First-principles data

Crystal & Symmetry & Functional & Result \\
\hline
monoclinic SrIrAl11 & C2/m, monoclinic & r2SCAN & iridium 5d occupation number per atom 8.2; EF-referenced center of mass of the occupied Ir 5d partial DOS -3.77 eV; aluminum 3p occupation number per atom 2.2; EF-referenced center of mass of the occupied Al 3p partial DOS -4.25 eV \\
triclinic LuMoO4Br & P-1, triclinic & r2SCAN & oxygen 2p occupation number per atom 4.7; centre of gravity of the occupied O 2p states with respect to the top of the valence band -3.77 eV; bromine 4p occupation number per atom 5.4; centre of gravity of the occupied Br 4p states with respect to the top of the valence band -1.32 eV \\
cubic Sc3Te3Se & I4132, cubic & r²SCAN+rVV10 & selenium 4p occupation number per atom 4.8; EF-referenced center of mass of the occupied Se 4p partial DOS -5.01 eV \\
monoclinic Sr3TiNb4O15 & Pc, monoclinic & r2SCAN & titanium 3d occupation number per atom 2.0; centre of gravity of the occupied Ti 3d states with respect to the top of the valence band -2.98 eV; niobium 4d occupation number per atom 2.5; centre of gravity of the occupied Nb 4d states with respect to the top of the valence band -3.93 eV; oxygen 2p occupation number per atom 4.9; centre of gravity of the occupied O 2p states with respect to the top of the valence band -2.40 eV \\
LaPuNBr3 & C2/m & r²SCAN+rVV10 & lanthanum 5d occupation number per atom 1.4; centre of gravity of the occupied La 5d states with respect to the top of the valence band -3.56 eV; lanthanum 4f occupation number per atom 0.2; centre of gravity of the occupied La 4f states with respect to the top of the valence band -2.72 eV; plutonium 6d occupation number per atom 1.5; centre of gravity of the occupied Pu 6d states with respect to the top of the valence band -3.56 eV \\
tetragonal Pd2AgAu & P4/mmm, tetragonal & r2SCAN & palladium 4d occupation number per atom 9.4; EF-referenced center of mass of the occupied Pd 4d partial DOS -1.98 eV; silver 4d occupation number per atom 9.8; EF-referenced center of mass of the occupied Ag 4d partial DOS -4.19 eV; gold 5d occupation number per atom 9.7; EF-referenced center of mass of the occupied Au 5d partial DOS -3.92 eV \\
monoclinic Co3Pa(BO3)4 & C2, monoclinic & r²SCAN+U & cobalt 3d occupation number per atom 7.0; centre of gravity of the occupied Co 3d states with respect to the top of the valence band -3.27 eV; protactinium 6d occupation number per atom 1.5; centre of gravity of the occupied Pa 6d states with respect to the top of the valence band -5.13 eV; protactinium 5f occupation number per atom 1.4; centre of gravity of the occupied Pa 5f states with respect to the top of the valence band -3.36 eV \\
OsOCl2 & Immm & r²SCAN+rVV10 & osmium 5d occupation number per atom 6.0; centre of gravity of the occupied Os 5d states with respect to the top of the valence band -3.63 eV; oxygen 2p occupation number per atom 4.7; centre of gravity of the occupied O 2p states with respect to the top of the valence band -5.44 eV; chlorine 3p occupation number per atom 5.2; centre of gravity of the occupied Cl 3p states with respect to the top of the valence band -4.58 eV \\